DFT results

At the WC level, K2S2Se2SnTh (space group P2/m, monoclinic) (remark: doubtful: it includes the strain energy of another functional's geometry) shows an excess enthalpy over a mechanical mixture of P2/m K2ThSnSe4 and P2/m K2ThSnS4 of 21.23 meV/atom.